Simulation summary

compound	space group	case	method	result
rhombohedral LuSe2Tl	R-3m	at 600 K	r2SCAN+rVV10	phonon thermal conductivity 0.72 W/m·K; lattice thermal conductivity κ_pure of isotopically pure material 0.73 W/m·K; lattice thermal conductivity at a grain size of 100 nm 0.62 W/m·K; lattice contribution to the thermal diffusivity 0.48 mm²/s; volumetric heat capacity at constant volume 1.50 MJ/(m³ K); heat-capacity-weighted phonon–phonon linewidth in per cent of frequency 7.0
monoclinic Al6B4Cu2O17	Cm	at 600 K	r2SCAN meta-GGA	phonon thermal conductivity 1.8 W/m·K; lattice thermal conductivity κ_pure of isotopically pure material 1.8 W/m·K; lattice thermal conductivity at a grain size of 100 nm 1.7 W/m·K; lattice contribution to the thermal diffusivity 0.57 mm²/s; volumetric heat capacity at constant volume 3.20 MJ/(m³ K); heat-capacity-weighted phonon–phonon linewidth in per cent of frequency 6.7
SnGeO4	I41md	at 600 K	r2SCAN meta-GGA	phonon thermal conductivity 8.0 W/m·K; lattice thermal conductivity κ_pure of isotopically pure material 8.0 W/m·K; lattice thermal conductivity at a grain size of 100 nm 5.9 W/m·K; lattice contribution to the thermal diffusivity 2.3 mm²/s; volumetric heat capacity at constant volume 3.51 MJ/(m³ K); heat-capacity-weighted phonon–phonon linewidth in per cent of frequency 3.1
triclinic PS2ScSe2	P-1	at 300 K	r2SCAN+rVV10	a-axis phonon thermal conductivity κph 3.4 W/m·K; lattice thermal conductivity κl in the b direction 2.3 W/m·K; lattice thermal conductivity along the c axis 0.85 W/m·K